## Na3HgF7 (space group Cm, monoclinic)
HSE06 hybrid DFT results
HSE06 integrated intensity of the strongest infrared band: 215 km/mol per formula unit
total IR intensity per unit volume (HSE06): 9.58 km/mol per Å³
HSE06-calculated ratio of the strongest infrared line's strength to the summed strength of all lines: 14 %
maximum phonon frequency ω_max at Γ (HSE06, no NAC): 465 cm⁻¹